Compound, Symmetry, Case, Theory, Remark, Surface energy [J/m²]
NpPd8, I4/mmm, (110) surface, r2SCAN, -, 1.55
BaNb2O6, C2221, (201) surface, r2SCAN, -, 0.98
GeSSe, P21/c, "(100) surface, SeS termination above Ge", r2SCAN+rVV10, -, 0.13
Cs12F28Ir3Pd, Immm, (110) surface, r2SCAN, may be polar, 0.28
Al5HfSiTi, Pmm2, (011) surface, r2SCAN, -, 1.69
AuGeLa, P63mc, "(10-10) surface, Au (out of AuGe) termination above Ge (out of AuGe) and 2 La", r2SCAN, -, 1.25
AuLa4Rh3, Pmm2, (110) surface, r2SCAN, perhaps lowered by a distortion, 0.79
BiInTe, Pnma, (001) surface, r2SCAN+rVV10, -, 0.40
AsHgSbSn3, P21/m, "(010) surface, 6.1 Å film", r2SCAN, -, 0.38
K2SrNb6Cl18, R-3, "(10-11) surface, ending in half a plane of Sr over Cl", r2SCAN, -, 0.28
SiU, Pnma, "(010) surface, 7.0 Å film", SevenNet-l3i5 (machine-learned potential), -, 1.24
Fe8Si, C2/m, (31-1) surface, r2SCAN, -, 2.43